Simulation summary

At the r²SCAN+D3(BJ)-ATM level, ZnCuIrSr in R3m, No. 160 shows a volume of the conventional unit cell (hexagonal axes, Z = 3) of 251.0 Å³ and a volume per atom of 20.91 Å³.
According to SCAN+rVV10, UAgAl in P63/mmc has a volume of the conventional unit cell (Z = 2) of 114.1 Å³.
At the GGA-PBEsol level, GaCuLaCa in F-43m, No. 216 shows a volume of the conventional unit cell of 376.7 Å³, a number of atoms in the cell of 16 and a volume per atom of 23.55 Å³.
At the r2SCAN meta-GGA level, BiSiAsO5 in P21, No. 4 shows a volume of the conventional unit cell of 267.7 Å³ and a number of atoms in the cell of 16.
At the r2SCAN meta-GGA level, Mo3B in I-4m2, No. 119 shows a volume of the conventional unit cell of 2074 Å³, a number of formula units Z of 40 and a volume per atom of 12.96 Å³.
At the HSE06 hybrid DFT level, Al6SO2Se6 in Imm2, No. 44 shows a volume of the conventional unit cell of 714.7 Å³ and a number of atoms in the cell of 30.
At the MACE-MPA-0 (machine-learned potential) level, RuBiO3 in R3c, No. 161 shows a volume of the conventional unit cell (hexagonal axes) of 383.5 Å³ and a number of atoms in the cell of 30.
At the r2SCAN meta-GGA level, Nb11Zr5N4 in P4mm, No. 99 shows a volume of the conventional unit cell (20 atoms) of 319.2 Å³.